K2Ni2O3 (I213, #199)
functional: r2SCAN+U
maximum local moment m_max: 1.49 μ_B
magnetization: 0.00 T
lowest energy among non-FM spin configurations, referenced to FM: -61 meV per magnetic atom

Sc2ZrAg (Fm-3m), (110) surface
functional: r²SCAN
work function: 3.6 eV

R32 Ga7Te10(01-12) on P-4m2 InGaAs2(112) [zincblende (110)]
functional: r2SCAN+rVV10 with HSE06 band edges
ΔEv (film relative to the substrate): -0.39 eV
ΔEc (film relative to the substrate): 0.53 eV

Yb3AlO (Pm-3m, #221)
functional: r²SCAN
modulus of elasticity in shear: 52 GPa
Young's modulus E: 124 GPa

rhombohedral Pb3(PO4)2
functional: r2SCAN+rVV10
E_hull: 5 meV per atom
E_coh per atom: 5.12 eV/atom
crystal density: 7.78 g/cm^3
formation energy per atom including spin-orbit coupling: -2.021 eV/atom
measured: Pb3(PO4)2 (C2/c): formation enthalpy -2594 kJ/mol (298.15 K); Pb3(PO4)2 (low-temperature monoclinic, C2/c): density 7.43 g/cm³ (single crystal, X-ray density)

CaTa2O6 (Fm-3m, #225)
functional: r²SCAN
mean atoms-in-molecules (AIM) basin volume for Ca: 12.8 Å^3
mean atoms-in-molecules (AIM) basin volume for Ta: 8.8 Å^3
mean atoms-in-molecules (AIM) basin volume for O: 14.8 Å^3

YIrGe2 (Cmcm, #63)
functional: r²SCAN
cell volume per atom: 19 Å³/atom

MgAg8Ga2 (C2/m, #12)
functional: r²SCAN
ε2^inter(3 eV): 6.1
ε2^inter(5 eV): 3.3

Li4GaRh3O8 (R-3m)
functional: r²SCAN
r2SCAN band gap before spin-orbit correction: 1.86 eV

MgMnO3 (R-3, #148)
functional: r2SCAN+U
cell volume per atom: 10 Å³/atom

LaPd2Ga (P63/mmc, #194)
functional: r2SCAN+D3(BJ)-ATM
cell volume per atom: 20 Å³/atom

RuRh5Pd2 (I4/mmm, #139)
functional: r²SCAN
DOS at EF: 1.24 per eV per atom

Fr2MnI5 (I4mm, #107)
functional: HSE
theoretical minimum direct band gap: 0.76 eV

Sc4La3BiO12 (P1, #1), biaxially strained by +2% in the (001) plane, cell otherwise fixed
functional: PET-MAD-S 1.6 (machine-learned potential)
strain energy per atom: 9.480 meV per atom
mean in-plane stress σ∥ (positive = tensile): 5.321 GPa

Ba4Cu2Sc2O9 (Fmmm, #69)
functional: r²SCAN
E_hull: 8 meV per atom
E_coh per atom: 5.62 eV/atom
crystal density: 5.56 g/cm^3

Cu5Co4AlO10 (R-3m, #166)
functional: r2SCAN+U
modulus of elasticity in shear: 76 GPa
Young's modulus E: 202 GPa

Pd(110) grown on ZnSnAs2(110)
functional: r2SCAN+rVV10
remark: this method failed a lab check: work of separation
work of separation: 3.02 J m-2

C10H16ClNO4 (P21/m)
functional: HSE
theoretical minimum direct band gap: 5.29 eV
theoretical band gap with SOC: 5.20 eV

Sr3P4(010)/GeSe(100) stack
functional: r2SCAN+rVV10 with HSE06 band edges
ΔEv (film relative to the substrate): -0.25 eV
ΔEc (film relative to the substrate): -0.08 eV

Nb2BN (Cmcm, #63)
functional: r²SCAN
modulus of elasticity in shear: 187 GPa
Young's modulus E: 465 GPa
Poisson ratio: 0.24
crystal density: 7.92 g/cm^3
bulk modulus: 299 GPa
elastic anisotropy index Aᵁ: 0.18
measured: density 7.85 g/cm³ (orthorhombic, powder, X-ray density, nitrogen-deficient Nb2BN(1-x), X-ray diffraction)

HfGeVO6 (P42nm)
functional: r2SCAN+U
Ge quadrupolar coupling constant CQ (absolute value): 10.5 MHz
highest-frequency Ge NQR line: 1.70 MHz
principal component of the electric field gradient at the vanadium site: 8.30 ×10²¹ V/m²
EFG asymmetry parameter η at the V site: 0.15
V quadrupolar coupling constant CQ (absolute value): 10.4 MHz
highest-frequency V NQR line: 2.23 MHz

Ga2GeS (I-42d), at 600 K
functional: r²SCAN
percentage ratio of third-order to harmonic forces under classical thermal sampling: 25
percent of heat-carrying phonon scattering due to four-phonon processes: 15
percent of lattice heat conduction due to interband phonon tunneling: 6

FeSi(100)/Ca4P2O(001) stack
functional: r2SCAN+rVV10 with HSE06 band edges
ΔEv (film relative to the substrate): 0.45 eV
ΔEc (film relative to the substrate): -0.13 eV

Pd3Pt4In (I4/mmm, #139)
functional: r²SCAN
free-carrier plasma energy without interband screening: 4.75 eV
smallest principal Drude plasma energy ħω_p: 3.32 eV
energy of the lowest plasmon mode: 23.92 eV
−ε′/ε″ (633 nm): 0.72
solar absorptance αs (opaque): 28 %
T_lum (film thickness 10 nm): 20 %

FeNi3Pd12 (P4/mmm, #123)
functional: r2SCAN with spin–orbit coupling
MAE per unit volume: -0.35 MJ/m³
anisotropy energy E_ani: -0.12 meV per magnetic atom
spin-only magnetisation: 0.55 T

CoNiGe2 (Pmc21, #26)
functional: r²SCAN
n(Co 3d) per atom summed over filled states: 8.0
occupied Co 3d band centre relative to EF: -1.87 eV
n(Ni 3d) per atom summed over filled states: 8.9
occupied Ni 3d band centre relative to EF: -2.40 eV
n(Ge 4s) per atom summed over filled states: 1.5
occupied Ge 4s band centre relative to EF: -9.02 eV

ordered Sr0.75Ca0.25HfO3 (Pm, #6), Ca(Sr) defect, 1a site (0.48, 0, 0.51), most favorable growth conditions for the defect
functional: r2SCAN with HSE06 band edges
remark: further charges may be stable
formation energy at the VBM for charge state 0: 0.15 eV

Hg2Cd4SeTe5 (P3m1, #156)
functional: r²SCAN
cell volume per atom: 34 Å³/atom

Mg6NiPd5 (Cmmm)
functional: r²SCAN
principal component of the electric field gradient at the nickel site: 0.34 ×10²¹ V/m²
EFG asymmetry parameter η at the Ni site: 0.31
Ni quadrupolar coupling constant CQ (absolute value): 1.32 MHz
highest-frequency Ni NQR line: 0.673 MHz

SrCa3Te4 (Cmmm), at 600 K
functional: r2SCAN+rVV10
a-axis lattice thermal conductivity of a single 100 nm grain: 2.4 W/(m·K)
intragranular κ_lat along the b axis (grain size 100 nm): 2.2 W/(m·K)
κL along c in a single 100 nm grain: 2.4 W/(m·K)

PbCdBr2I2 (C2/m, #12), +1.12% shear deformation between [010] and [001]
functional: HSE06+D3
⟨dNN⟩: 2.924 angstrom
shortest bond length from I to its first coordination sphere: 2.994 angstrom
d_max from I to its first coordination shell: 3.235 angstrom

Ba4Bi3O10 (I4/mmm, #139)
functional: r²SCAN
incompressibility: 109 GPa